DFT results

1. monoclinic lithium copper iridium oxide Li2Cu2IrO6 [C2/m]: DFT (r2SCAN) mean field temperature 538 K, magnon bandwidth 266 meV, fastest magnon speed 39 km/s, slowest magnon speed 5.8 km/s
2. C4H16Fe3N4Se4 [C2/c]: DFT (r2SCAN) mean field temperature 1450 K, Curie Weiss temperature -1400 K, magnon bandwidth 188 meV, fastest magnon speed 37 km/s, slowest magnon speed 7.6 km/s
3. rhombohedral Cr-Al-Sn compound Cr6AlSn [R-3]: DFT (r2SCAN) (remark: The state that began with all its spins parallel has lost its moments, and lies 284 meV per spin above this order in r2SCAN, which is far less than parallel spins do in the model. So its spins don't follow the model, and none of these values can be relied on) mean field temperature 2460 K, Curie Weiss temperature -3010 K, magnon bandwidth 418 meV, fastest magnon speed 96 km/s
4. CuZnRhO4 [Imma]: DFT (r2SCAN) mean field temperature 277 K, Curie Weiss temperature 186 K, magnon bandwidth 351 meV